crystal & space group & theory & remark & net moment [μB/formula unit] \\
\hline
Sr₅AuBi₃ & No. 193 & r²SCAN & - & 0.00 \\
silver tetrathioarsenate & No. 31 & r2SCAN+rVV10 & - & 0.00 \\
Sr₃Fe₂O₅ & No. 71 & HSEsol & other calculations of this phase find no net moment & 8.00 \\
Ti29O14N21 & R-3 & r²SCAN & - & 0.00 \\